Mg3Rh2NiIn3 (P-62m)
functional: PBEsol+DMFT
electronic heat capacity coefficient γ: 10.836 mJ/(mol K²)

tetragonal Ni₃Au₄ (I4/mmm, no. 139)
functional: PBEsol+DMFT
electronic heat capacity coefficient γ: 34.846 mJ/(mol K²)